RbBaScSi3O9 (space group P21/c, No. 14), Zr-on-Sc substitution | r2SCAN with HSE06 band edges (remark: further charges may be stable) | unpaired electron number in the q = +1 state 0.00 | unpaired electron number in the q = 0 state 1
Y2O2Te (space group I4/mmm), interstitial Y | r2SCAN with HSE06 band edges (remark: further charges may be stable) | unpaired electron number in the q = +3 state 0.00 | unpaired electron number in the q = +2 state 1 | unpaired electron number in the q = +1 state 0.00
Zn3In2Se6 (space group R3), Se on Zn's site | r2SCAN+rVV10 with HSE06 band edges (remark: further charges may be stable) | unpaired electron number in the q = +2 state 0.00 | unpaired electron number in the q = +1 state 1 | unpaired electron number in the q = 0 state 0.00 | unpaired electron number in the q = -2 state 0.00
Lu2WO6 (space group P212121, No. 19), C-on-O substitution, 4a site at (0.18, 0.64, 0.82) | r2SCAN with HSE06 band edges (remark: further charges may be stable) | unpaired electron number in the q = +4 state 0.00 | unpaired electron number in the q = +1 state 1 | unpaired electron number in the q = -2 state 0.00
CaV2O6 (space group C2/m, No. 12), vanadium interstitial | r2SCAN with HSE06 band edges | unpaired electron number in the q = +5 state 0.00 | unpaired electron number in the q = +4 state 1 | unpaired electron number in the q = +3 state 2 | unpaired electron number in the q = +2 state 3 | unpaired electron number in the q = +1 state 4 | unpaired electron number in the q = 0 state 3
beta-GaSe, N-on-Se substitution | r2SCAN+rVV10 with HSE06 band edges | unpaired electron number in the q = 0 state 1 | unpaired electron number in the q = -1 state 0.00
BaCuSF (space group P4/nmm), La on Ba's site | r2SCAN with HSE06 band edges (remark: further charges may be stable) | unpaired electron number in the q = +1 state 0.00 | unpaired electron number in the q = 0 state 1
Ag2SiO3 (space group P212121, No. 19), Cr-on-Ag substitution, 4a site at (0.1, 0.13, 0.62) | r2SCAN with HSE06 band edges (remark: further charges may be stable) | unpaired electron number in the q = +2 state 3 | unpaired electron number in the q = +1 state 4
LaYTe3 (space group Cmcm), Zr on La's site | r2SCAN+rVV10 with HSE06 band edges | unpaired electron number in the q = +1 state 0.00 | unpaired electron number in the q = 0 state 1
fresnoite (Ba2TiSi2O8), Ba-site vacancy | r2SCAN with HSE06 band edges (remark: further charges may be stable) | unpaired electron number in the q = 0 state 0.00 | unpaired electron number in the q = -1 state 1 | unpaired electron number in the q = -2 state 0.00